Simulation summary

r2SCAN meta-GGA predicts that CdIn2S4 (Fd-3m) (T/K = 300) has a cubic anharmonic force as a percentage of the harmonic force at classical thermal displacements of 19, a percentage share of four-phonon interactions in the scattering of heat-conducting phonons of 10 and a percentage contribution of tunneling to thermal conductivity of 6.
r2SCAN meta-GGA predicts that ScRhF6 (R-3) (T/K = 300) has a cubic anharmonic force as a percentage of the harmonic force at classical thermal displacements of 18, a percentage share of four-phonon interactions in the scattering of heat-conducting phonons of 9 and a percentage contribution of tunneling to thermal conductivity of 4.
r2SCAN meta-GGA predicts that Ba3Si6O12N2 (P-3) (T/K = 600) has a cubic anharmonic force as a percentage of the harmonic force at classical thermal displacements of 19, a percentage share of four-phonon interactions in the scattering of heat-conducting phonons of 14 and a percentage contribution of tunneling to thermal conductivity of 30.
r2SCAN meta-GGA gives Ti2CN (P4/mmm) (T/K = 300) a cubic anharmonic force as a percentage of the harmonic force at classical thermal displacements of 10, a percentage share of four-phonon interactions in the scattering of heat-conducting phonons of 2 and a percentage contribution of tunneling to thermal conductivity of 0.00.
r2SCAN meta-GGA predicts that Ba2Fe2OS2F2 (I4/mmm) (T/K = 300) has a cubic anharmonic force as a percentage of the harmonic force at classical thermal displacements of 20, a percentage share of four-phonon interactions in the scattering of heat-conducting phonons of 12 and a percentage contribution of tunneling to thermal conductivity of 7.
r2SCAN+rVV10 gives CrPSe3S (C2/m) (at 600 K) a cubic anharmonic force as a percentage of the harmonic force at classical thermal displacements of 24, a percentage share of four-phonon interactions in the scattering of heat-conducting phonons of 16 and a percentage contribution of tunneling to thermal conductivity of 6.
r2SCAN meta-GGA gives BaSn3O4 (P-62c) (T/K = 600) a cubic anharmonic force as a percentage of the harmonic force at classical thermal displacements of 26, a percentage share of four-phonon interactions in the scattering of heat-conducting phonons of 14 and a percentage contribution of tunneling to thermal conductivity of 15.
r2SCAN meta-GGA predicts that Ba3Hf2O5S2 (I4/mmm) (T/K = 600) has a cubic anharmonic force as a percentage of the harmonic force at classical thermal displacements of 20, a percentage share of four-phonon interactions in the scattering of heat-conducting phonons of 17 and a percentage contribution of tunneling to thermal conductivity of 15.
r2SCAN meta-GGA gives Y2SiO4(CO3) (P-1) (at 300 K) a cubic anharmonic force as a percentage of the harmonic force at classical thermal displacements of 12, a percentage share of four-phonon interactions in the scattering of heat-conducting phonons of 7 and a percentage contribution of tunneling to thermal conductivity of 8.
r2SCAN meta-GGA gives fcc Pt (T/K = 600) a cubic anharmonic force as a percentage of the harmonic force at classical thermal displacements of 22, a percentage share of four-phonon interactions in the scattering of heat-conducting phonons of 15 and a percentage contribution of tunneling to thermal conductivity of 1.
r2SCAN meta-GGA gives Ca4SbAsO (I4mm) (T/K = 300) a cubic anharmonic force as a percentage of the harmonic force at classical thermal displacements of 16, a percentage share of four-phonon interactions in the scattering of heat-conducting phonons of 10 and a percentage contribution of tunneling to thermal conductivity of 4.
r2SCAN meta-GGA predicts that Be3Al2Si6O18 beryl (T/K = 300) has a cubic anharmonic force as a percentage of the harmonic force at classical thermal displacements of 12, a percentage share of four-phonon interactions in the scattering of heat-conducting phonons of 6 and a percentage contribution of tunneling to thermal conductivity of 6.
r2SCAN meta-GGA gives LaAuOS (Cmme) (at 300 K) a cubic anharmonic force as a percentage of the harmonic force at classical thermal displacements of 19, a percentage share of four-phonon interactions in the scattering of heat-conducting phonons of 18 and a percentage contribution of tunneling to thermal conductivity of 4.
r2SCAN meta-GGA gives orthorhombic SrBi2Nb2O9 (T/K = 300) a cubic anharmonic force as a percentage of the harmonic force at classical thermal displacements of 15, a percentage share of four-phonon interactions in the scattering of heat-conducting phonons of 15 and a percentage contribution of tunneling to thermal conductivity of 53.
r2SCAN meta-GGA predicts that Y2O3 (R-3c) (at 600 K) has a cubic anharmonic force as a percentage of the harmonic force at classical thermal displacements of 21, a percentage share of four-phonon interactions in the scattering of heat-conducting phonons of 6 and a percentage contribution of tunneling to thermal conductivity of 8.
r2SCAN meta-GGA predicts that Cu6TiMoSe8 (P-42m) (T/K = 600) has a cubic anharmonic force as a percentage of the harmonic force at classical thermal displacements of 28, a percentage share of four-phonon interactions in the scattering of heat-conducting phonons of 16 and a percentage contribution of tunneling to thermal conductivity of 5.
r2SCAN+rVV10 predicts that Hf3Te2 (I4/mmm) (T/K = 600) has a cubic anharmonic force as a percentage of the harmonic force at classical thermal displacements of 21, a percentage share of four-phonon interactions in the scattering of heat-conducting phonons of 8 and a percentage contribution of tunneling to thermal conductivity of 2.
r2SCAN meta-GGA gives Ca2VO4Cl (Pbcm) (T/K = 300) a cubic anharmonic force as a percentage of the harmonic force at classical thermal displacements of 15, a percentage share of four-phonon interactions in the scattering of heat-conducting phonons of 11 and a percentage contribution of tunneling to thermal conductivity of 26.
r2SCAN+rVV10 gives Al2BiP (I-42d) (at 300 K) a cubic anharmonic force as a percentage of the harmonic force at classical thermal displacements of 17, a percentage share of four-phonon interactions in the scattering of heat-conducting phonons of 10 and a percentage contribution of tunneling to thermal conductivity of 0.00.
r2SCAN meta-GGA gives Tl6TeO6 (R-3) (T/K = 300) a cubic anharmonic force as a percentage of the harmonic force at classical thermal displacements of 18, a percentage share of four-phonon interactions in the scattering of heat-conducting phonons of 25 and a percentage contribution of tunneling to thermal conductivity of 37.
r2SCAN+U gives LiInMo3O8 (P3m1) (T/K = 300) a cubic anharmonic force as a percentage of the harmonic force at classical thermal displacements of 12, a percentage share of four-phonon interactions in the scattering of heat-conducting phonons of 2 and a percentage contribution of tunneling to thermal conductivity of 2.
r2SCAN+rVV10 predicts that Sr5Sn2As6 (Pbam) (T/K = 300) has a cubic anharmonic force as a percentage of the harmonic force at classical thermal displacements of 20, a percentage share of four-phonon interactions in the scattering of heat-conducting phonons of 5 and a percentage contribution of tunneling to thermal conductivity of 9.
r2SCAN+rVV10 gives K2S (Fm-3m) (at 300 K) a cubic anharmonic force as a percentage of the harmonic force at classical thermal displacements of 28, a percentage share of four-phonon interactions in the scattering of heat-conducting phonons of 13 and a percentage contribution of tunneling to thermal conductivity of 3.
r2SCAN meta-GGA gives AuInS2 (P63/mmc) (T/K = 300) a cubic anharmonic force as a percentage of the harmonic force at classical thermal displacements of 20, a percentage share of four-phonon interactions in the scattering of heat-conducting phonons of 11 and a percentage contribution of tunneling to thermal conductivity of 1.